{"formula": "W₂AgRh", "sg": "Pmm2, no. 25", "xc": "HSE06", "incompressibility [GPa]": 266}
{"formula": "LiBaTmCl₆", "sg": "P-31c, no. 163", "xc": "r2SCAN+rVV10", "closest Li–Cl contact distance [angstrom]": 2.56, "closest Tm–Cl contact distance [angstrom]": 2.59, "closest Ba–Cl contact distance [angstrom]": 3.06}